Crystal	Space group	Case	Functional	Remark	Result
Sr3MnTi2O9	P-3m1, #164	-	r2SCAN+U	-	electron density of states mass 2.0 m_e; effective density of conduction states at 300 K 7e+19 per cm³; distance to the next conduction band of its spin 0.01 eV; hole mass 1.9 m_e; hole density of states mass 4.9 m_e; effective density of valence states at 300 K 2.7e+20 per cm³
Ba3ZnGa4	Pmmn, #59	-	r²SCAN	-	field gradient Vzz (Zn) -7.42 ×10²¹ V/m²; field gradient's asymmetry (Zn) 0.42; quadrupole coupling size (Zn) 21.9 MHz; highest NQR line (Zn) 6.36 MHz
monoclinic Gd3BiO3(100)/cubic MgSe(100) heterojunction	-	-	r2SCAN+rVV10 with HSE06 band edges	4f levels left out	valence offset (film less substrate) 2.82 eV; conduction offset (film less substrate) 0.903 eV
CuMgVO4	Cmcm, #63	-	r²SCAN	without LO-TO splitting	top optical phonon 853 cm-1
Mg3CdO4	Pmn21	(010) surface, ending in MgCdO over O, from the bulk band edges	r²SCAN	-	surface ionization energy 6.08 eV
RbNpSnTe3	P2_1/m, #11	-	r2SCAN+rVV10	-	mean electron mass 0.35 m_e
BaSn2S5	Pccn, #56	-	r2SCAN+rVV10	-	vibrational free energy (50 K) 34 meV/atom; vibrational free energy (100 K) 30 meV/atom; vibrational free energy (200 K) 11 meV/atom; vibrational free energy (298 K) -18 meV/atom; vibrational free energy (600 K) -150 meV/atom; vibrational free energy (1000 K) -383 meV/atom
HfZr2Al	I4/mmm	-	GGA-PBEsol	-	lowest optical phonon at the zone centre (negative if imaginary) 134.0 cm⁻¹; resistivity from phonons at 300 K (in the basal plane) 32.01 μΩ cm; resistivity from phonons at 300 K (along c) 80.55 μΩ cm; electron-phonon coupling constant λ 0.568; electrons' mean free path at 300 K 3.346 nm